Simulation summary

## Ba4TiMn3O12 [Cmmm]
DFT (r2SCAN) results
remark: another spin order may be lower
net moment per formula unit: 3.32 μB

## Cd2Si2As3P [C2]
DFT (r2SCAN) results
magnetic moment per formula unit: 0.00 μB

## Sc12Ni5In [Immm]
DFT (r2SCAN) results
magnetic moment: 0.00 μB/formula unit

## Tl4Ni3PdO14 [R-3m]
r2SCAN+U results
net magnetic moment: 0.00 μB per formula unit

## γ′-Ni3Al [Pm-3m]
DFT (r2SCAN) results
net magnetic moment: 0.89 μB per formula unit

## gamma′-Fe4N [Pm-3m]
DFT (r2SCAN) results
magnetic moment per formula unit: 10.9 μB

## Ba2HgBi [Fm-3m]
r2SCAN+rVV10 results
magnetic moment: 0.00 μB/formula unit

## BaSrFe4O8 [P-31m]
r2SCAN+U results
total magnetic moment: 0.00 μB per formula unit

## Hf2CrPt [P4/mmm]
DFT (LDA) results
magnetic moment: 0.39 μB per formula unit

## UPtAs [F-43m]
DFT (r2SCAN) results
total spin moment per formula unit: 0.00 μB

## BaZnCl4 [Pbcn]
r2SCAN+rVV10 results
magnetic moment per formula unit: 0.00 μB

## MnFe2SiGe [P2/m]
r2SCAN+rVV10 results
remark: another spin order may be lower
total magnetic moment per formula unit: 7.36 μB

## InTeI [P21/c]
HSE06+D3 results
net magnetic moment: 0.00 μB/formula unit

## NaHf2VF11 [C2/m]
r2SCAN+U results
magnetic moment: 0.00 μB per formula unit

## MgSc4Al6O16 [P2/c]
DFT (r2SCAN) results
total spin moment: 0.00 μB per formula unit

## SrPt3Cu2 [P6/mmm]
DFT (r2SCAN) results
total spin moment: 0.00 μB/formula unit

## Ca2PtGa3 [Cm]
DFT (r2SCAN) results
net magnetic moment: 0.00 μB/formula unit

## AgAu [I4_1/amd]
DFT (r2SCAN) results
magnetic moment per formula unit: 0.00 μB

## Sc2MoS [R-3m]
DFT (PBEsol) results
remark: another spin order may be lower
net moment: 0.60 μB per formula unit

## Cu16Al16Si4O41 [Cm]
r2SCAN+U+rVV10 results
remark: the magnetic order is undecided
net moment: 2.00 μB per formula unit

## rock-salt LaSe [Fm-3m]
DFT (r2SCAN) results
total spin moment per formula unit: 0.00 μB

## Nd2CuO4 [I4/mmm]
DFT (PBEsol) results
remark: other calculations of this phase find no net moment
total magnetic moment: 5.61 μB/formula unit

## Sc3RhO [I4/mcm]
DFT (r2SCAN) results
magnetic moment: 0.98 μB/formula unit

## Pt4InSn [Cm]
DFT (r2SCAN) results
total spin moment: 0.00 μB/formula unit

## FeO2 [P4_2/mnm]
r2SCAN+U results
total magnetic moment per formula unit: 0.00 μB

## Y2Fe4SiGe3 [Amm2]
DFT (r2SCAN) results
remark: doubtful: it relaxed to a cell whose proportions differ from the given one's by over 8%; another spin order may be lower
magnetic moment: 10.35 μB per formula unit

## V2TeSe6 [P-31m]
HSE12 results
remark: another spin order may be lower
net moment per formula unit: 3.56 μB

## AgTiVO5 [I4/mmm]
DFT (r2SCAN) results
net moment: 0.00 μB per formula unit

## La2FeAlO6 [P4/mmm]
LAK results
remark: doubtful; another spin order may be lower
total spin moment: 2.60 μB per formula unit

## MoO2F2 [R32]
DFT (r2SCAN) results
net moment per formula unit: 0.00 μB

## BaMnAsF [P4/nmm]
DFT (r2SCAN) results
magnetic moment per formula unit: 0.00 μB

## Mg6ScZr5N12 [I-4m2]
DFT (r2SCAN) results
total spin moment per formula unit: 0.00 μB